[r²SCAN+U] CrCuO3 in Im-3: volume = 9.3 Å^3/atom
[r²SCAN+rVV10] Pa2Rb3S5Br2 in I4/mmm: volume = 32.2 Å^3/atom
[r2SCAN] ordered SrIn0.25Al0.75 in Pmm2: volume = 34.5 Å^3/atom
[r2SCAN] Cu2NbHfSi4 in P4mm: volume = 14.5 Å^3/atom